crystal & space group & method & remark & total magnetic moment [μB per formula unit] \\
\hline
SrBaNH & P21/m, No. 11 & r²SCAN+rVV10 & - & 0.00 \\
Heusler InCu2Gd & - & r²SCAN+SOC & other calculations of this phase find no net moment & 7.17 \\
gallium oxide GaO & Imm2, No. 44 & r2SCAN & - & 0.00 \\
Mo2ClF5 & I-4m2 & r²SCAN+U & - & 0.00 \\
CePd2Zn3 intermetallic & P6/mmm, No. 191 & PBEsol+SOC & - & 0.87 \\
YMgRh4 intermetallic & F-43m, No. 216 & r2SCAN & - & 0.00 \\
CdBaKPTe & Cmc21, No. 36 & r²SCAN+rVV10 & - & 0.00 \\
WReS2Se2 & P-6m2, No. 187 & r2SCAN & another spin order may be lower & 0.65 \\
Ba3Sr3Ag2Zn intermetallic & Amm2, No. 38 & r2SCAN & - & 0.00 \\
TiFe3Bi3SrO12 & P1, No. 1 & r²SCAN+U & - & 5.0 \\
neptunium nitride NpN2 & Fm-3m, No. 225 & PBEsol & - & 1.00 \\
CoCu11 intermetallic & C2/m, No. 12 & HSE06 & another spin order may be lower & 1.98 \\
Cr5Ga intermetallic & Cmmm, No. 65 & r2SCAN & - & 2.98 \\
LaKP2Se6 & P21, No. 4 & r²SCAN+rVV10 & - & 0.00 \\
indium tin fluoride InSnF6 & R-3, No. 148 & r2SCAN & - & 0.00 \\
ScInAl2O6 & P2/m & r2SCAN & - & 0.00 \\
ZnMgPN3 & Cc, No. 9 & HSE06 & - & 0.00 \\
Ti9N11 & P4/mmm & r2SCAN & - & 0.00 \\
copper platinum vanadium oxide Cu2PtV2O7 & Imma, No. 74 & r2SCAN & - & 0.00 \\
silver nickel tin oxide AgNiSnO4 & Imma, No. 74 & r2SCAN & another spin order may be lower & 1.00 \\
Cu3Au-type Pt3V & - & MN15-L & doubtful & 1.43 \\
PdNi2 intermetallic & C2/c, No. 15 & PBE & another spin order may be lower & 1.69 \\
calcium yttrium silver oxide CaY2Ag2O5 & R-3m, No. 166 & r2SCAN & - & 0.00 \\
CaZn2Al4 intermetallic & Cmmm, No. 65 & r2SCAN & - & 0.00 \\